First-principles data

When P63/mmc Ti3Al(10-10) on C2/m Al2O3(100) is calculated with r2SCAN+rVV10, the shortest interatomic distance across the interface is 2.07 Å and the interfacial dipole energy is 0.27 eV.
When Au7Ba2Ge in P-4m2, No. 115 is calculated with DFT-r2SCAN, the maximum ρλ over the transport axes is 78.4 ×10⁻¹⁶ Ω m².
We ran DFT-r2SCAN on PbHgCa (0001) in P6_3/mmc, No. 194 (terminated by a half layer of Ca over HgPb) and found that its work function is 2.94 eV.
When orthorhombic In4Se3(010)/tetragonal Ba2ZnN2(001) is calculated with r2SCAN+rVV10, the work of separation is 0.708 J/m^2, the shortest interatomic distance across the interface is 2.14 Å and the interfacial dipole energy is 2.50 eV.
We ran r2SCAN with HSE06 band edges on Y_{Rb} in YRbO2 in R-3m, No. 166 (remark: further charges may be stable) and found that its E_ZPL (hole capture, initial charge +1) is 4.24 eV, its lattice reorganization energy λ (h⁺ capture, initial q = +1) is 1.20 eV, its mean phonon energy of the q → q + 1 hole-capture transition with q = +1 is 40 meV, its Huang–Rhys factor (lower bound) for hole capture in the +1 charge state is 30.1, its classical NMP hole-capture barrier (initial charge state +1) is 1.92 eV and its free-to-bound emission peak (radiative hole capture, initial q = +1) is 3.04 eV.
We ran r2SCAN+rVV10 on a-HfO2-Al2O3 (molar ratio 96.4:3.6) (remark: a learned potential made the glass; this method failed its lab check; its conductivities tend to be low) and found that its Allen-Feldman thermal conductivity at 300 K is 0.875 W m-1 K-1 and its thermal diffusivity coefficient at 300 K is 0.340 mm²/s.
When FrSeF6 in R-3m is calculated with DFT-r2SCAN, the average Bader volume per Fr atom is 40.8 Å3, the average Bader volume per Se atom is 7.4 Å3 and the average Bader volume per F atom is 17.2 Å3.
When RuRb2O2F4 in C2/m, No. 12 is calculated with DFT-r2SCAN, the average electron effective mass is 10.00 m_0.
When BaSb2B4O12 in C2/c, No. 15 (at 300 kelvin) is calculated with DFT-r2SCAN, the κ_ph is 2.7 W m-1 K-1, the k_L (no isotope scattering) is 2.7 W m-1 K-1, the lattice thermal conductivity κ_L for 100 nm grains is 2.1 W m-1 K-1, the thermal diffusivity of the lattice is 1.3 mm²/s, the C_V per unit volume is 2.15 MJ/(m³ K) and the heat-capacity-weighted anharmonic linewidth-to-frequency ratio in percent is 1.7.
When Mo3Se2S4 in P3m1, No. 156 is calculated with r2SCAN and r2SCAN+rVV10, the optical permittivity ε_opt is 11.6, the ε_0 − ε_∞ is 0.16, the index of refraction is 3.41, the double refraction is 1.535, the R (below E_g) is 0.299 and the α_el is 32.6 Å³ per formula unit.
When electrons in SrCaYBiO6 in P-1 is calculated with r2SCAN with spin–orbit coupling, the maximum S²σ/τ at 300 K for abs(S) ≥ 100 μV/K is 7.5 ×10¹⁰ W/(m K² s).
We ran r2SCAN+U on neutral V_{O} in Ti2CaO4 in Cmcm, No. 63 (4a site (0, 0, 0), O-rich conditions) and found that its defect formation enthalpy ΔH_f is 6.51 eV.
When Ge2SiF8 in C2/m is calculated with r2SCAN+rVV10, the dE_g/dP is -57.9 meV/GPa, the calculated band gap volume deformation potential is 1.49 eV, the calculated direct band gap deformation potential ∂E_g,dir/∂ln V is 1.40 eV and the bulk modulus under hydrostatic loading is 25.8 GPa.
We ran r2SCAN+rVV10 with HSE06 band edges on H_{i} in wurtzite InSb (growth conditions most conducive to defect formation) and found that its formation energy in the +1 charge state with the Fermi level at the valence band maximum is 1.58 eV, its formation energy in the 0 charge state with the Fermi level at the valence band maximum is 1.95 eV and its formation energy in the -1 charge state with the Fermi level at the valence band maximum is 2.32 eV.
We ran DFT-r2SCAN on WTa2Ti in Fm-3m, No. 225 (remark: the magnetic order is undecided) and found that its max. atomic moment is 0.68 μ_B, its μ_0M_s is 0.00 T, its magnitude of the spin polarisation of the Fermi-level density of states is 0.00 % and its magnetic energy difference ΔE = E_other − E_FM (lowest-energy other order) is -1.4 meV per magnetic atom.
When TaN(10-10) [P-6m2]/orthorhombic LaRh(010) is calculated with r2SCAN+rVV10, the work of separation is 2.13 J/m^2, the shortest interatomic distance across the interface is 2.07 Å and the work function of TaN minus that of LaRh is 2.60 eV.